{"formula": "Ta4Nb5Rh", "sg": "P4/mmm", "xc": "DFT-r2SCAN", "shear modulus G [GPa]": 47.1, "Young's modulus E [GPa]": 131, "Poisson's ratio": 0.39, "density [g cm⁻³]": 12.2, "bulk modulus [GPa]": 198, "A_U": 0.11}